DFT results

rhombohedral Hf2 Mn3 Ni1 [#166] was studied in r²SCAN+DMFT at 600 K with a fixed double counting, paramagnetic, from the conductivity under 0.5 eV, where its plasma energy of the conductivity under 0.5 eV by DMFT equals 4.29 eV.